Calculated properties

At the AM05 level, cubic In$_2$PdPt (Fm-3m) shows a calculated band gap of 0.00 eV.

According to DFT-r2SCAN, cubic TaZn$_3$ (Pm-3m) has a permittivity at 633 nm (ε1) of 3.7 and a permittivity at 633 nm (ε2) of 11.

At the DFT-HSE06 level, monoclinic LaLuSi$_8$Y$_6$ (Cm) shows a density of states within about 0.4 eV of the Fermi level of 0.494 states/eV per atom and an energy of mixing from LaY3Si4 and Y3LuSi4 in the Cm structure of -4.099 meV/atom.

According to DFT-r2SCAN, tetragonal Pd$_6$ScSn (P4/mmm) has a shear modulus of 63.3 GPa, a Young's modulus of 168 GPa, a Poisson ratio of 0.33, a density of 10.5 g/cm³, a hydrostatic bulk modulus of 164 GPa and a universal anisotropy index of 0.66.

At the r²SCAN+rVV10 shifted to the HSE06 gap level, Rb2CeBr4F2 (No. 12) shows a refractive index at long wavelengths of 1.80, an electronic permittivity of 3.24, a refractive index at 589 nm of 1.90, a birefringence at long wavelengths of 0.185, a birefringence at 589 nm of 0.279 and an onset of direct absorption at 1 per μm of 2.60 eV.

At the HSE06 + SOC level, electrons in monoclinic C$_4$Na$_2$O$_8$Sn (C2/c) shows a Seebeck coefficient at 300 K (doping 1e+18 per cm³) of -684 μV/K, a Seebeck coefficient at 300 K (doping 1e+19 per cm³) of -485 μV/K, a Seebeck coefficient at 300 K (doping 1e+20 per cm³) of -287 μV/K and a Seebeck coefficient at 300 K (doping 1e+21 per cm³) of -97 μV/K.

At the DFT-r2SCAN level, hexagonal IrPt$_2$Y$_3$Zn$_3$ (P-62m) shows a mean Bader charge (Y) of 1.74 e, a mean Bader charge (Ir) of -1.64 e, a mean Bader charge (Pt) of -1.86 e and a mean Bader charge (Zn) of 0.05 e.

According to r²SCAN+rVV10, BaSrMgSbP (Cmc21) (at 300 K) has a cubic forces at classical thermal displacements percent of harmonic of 18, a four phonon percent of heat carrying phonons scattering of 5 and a tunnelling percent of conductivity of 3.

At the DFT-r2SCAN level, cubic Au$_3$Sb$_4$Tm$_3$ (I-43d) shows an elastic constant (C11) of 147 GPa, an elastic constant (C12) of 61.8 GPa and an elastic constant (C44) of 43.5 GPa.

At the r²SCAN + SOC level, electrons in orthorhombic BaF$_4$Mg (Cmcm) shows a Seebeck coefficient at 300 K (doping 1e+18 per cm³) of -408 μV/K, a Seebeck coefficient at 300 K (doping 1e+19 per cm³) of -216 μV/K and a Seebeck coefficient at 300 K (doping 1e+20 per cm³) of -70 μV/K.

At the DFT-HSE06 level, tetragonal Au$_2$O$_8$Sr$_5$ (I4/mmm) shows a calculated least direct gap of 2.98 eV, a calculated band gap with spin-orbit coupling of 2.96 eV and a calculated least direct gap with spin-orbit coupling of 2.96 eV.

According to r²SCAN+U, RbGdNiO3 (Cmcm) has an energy above hull of 146 meV/atom and a density of 5.56 g/cm³.

According to r²SCAN+rVV10 with HSE06 band edges, interstitial O (O$_\text{i}$) in pyrophyllite dehydroxylate (Al$_2$O$_{11}$Si$_4$) (in the growth limit that most favours this defect) (remark: further charges may be stable) has a formation energy with Fermi level in mid gap of 1.02 eV.

At the DFT-r2SCAN level, As substituting for S (site 1 of 4) in CdHgSSe (Cm) (1 in 8) shows a lattice constant a of 28.13 Å, a lattice constant b of 4.283 Å, a lattice constant c of 7.341 Å, a mean distance from the doped site to its 4 nearest neighbours of 2.578 Å and a change in volume per atom of 0.570 %.

According to DFT-r2SCAN, hexagonal Ba$_3$Nb$_2$O$_9$Sr (P6$_3$/mmc) has an energy of formation of -3.17 eV/atom.

At the DFT-PBEsol level, RhGa6 (Ccce) shows a net moment of 0.00 μB/atom.

According to PBEsol+D3(BJ), rhombohedral AsCaIZn (R-3m) has a lowest optical phonon at the zone centre (negative if imaginary) of 32.41 cm⁻¹.

At the DFT-r2SCAN level, AgMgVO4 (Pnma) shows an energy above hull of 11 meV/atom, a cohesive energy of 5.17 eV/atom and a density of 4.90 g/cm³.

According to DFT-r2SCAN, the Zr 3d core level of hexagonal PZr (reference: zirconium, in space group 194) has a binding energy from the Fermi level of 179.55 eV, a binding energy shift of 0.75 eV, an initial state part of the shift of 0.65 eV and a screening part of the shift of 0.11 eV.

At the optB86b-vdW level, trigonal AuBiBrK (P-3m1) shows a density of 5.23 g/cm³, an energy above competing phases of 374 meV/atom and a states at Fermi level of 0.01 per eV per atom.

At the DFT-r2SCAN level, PdCr2Se4 (Fd-3m) (remark: metallic, and in good metals electrons carry most of the heat) shows a bulk over shear modulus of 6.23, a longitudinal sound speed of 4.04 km/s, a transverse sound speed of 1.47 km/s, a mean sound speed of 1.67 km/s, a Debye temperature of 181 K and a minimum lattice thermal conductivity of 0.51 W/(m K).

At the DFT-r2SCAN level, tetragonal AuIrNi$_2$ (P4/mmm) shows a reflectance (450 nm) of 63 %, a reflectance (550 nm) of 69 %, a reflectance (633 nm) of 74 % and a reflectance (650 nm) of 74 %.

According to r²SCAN + SOC, holes in monoclinic Ba$_3$Ga$_2$Sb$_4$ (C2/m) (remark: The undoped crystal's own electrons and holes change the coefficient by 10 μV/K or more up to 10²⁰ per cm³ at 300 K, up to 10²¹ at 600 K and up to 10²¹ at 900 K, and the second set's often at heavier doping and lower temperature too. Those values, of which some even have their sign reversed, hang on the overlap, and on giving electrons and holes the same relaxation time. r2SCAN can close a real gap. HSE06 gives these bands no gap) has a highest power factor over relaxation time (300 K) of 5.8 ×10¹⁰ W/(m K² s), a highest power factor over relaxation time (600 K) of 9.0 ×10¹⁰ W/(m K² s) and a highest power factor over relaxation time (900 K) of 6.3 ×10¹⁰ W/(m K² s).

At the DFT (LDA) level, orthorhombic ordered Cu$_2$Cd$_{0.5}$Hg$_{0.5}$Cl$_4$ (Amm2) shows a hole mass (harmonic mean over directions) of 0.847 m_e.